Calculated properties

Compound; Symmetry; Theory; Result
MoN2; P63/mmc; HSE06+SOC; "undoped Seebeck coefficient (a, 900 K) 61 μV/K; undoped Seebeck coefficient (c, 900 K) 732 μV/K"
orthorhombic ZrLa2S5; No. 62; HSE06+SOC; undoped Seebeck coefficient (900 K) -77 μV/K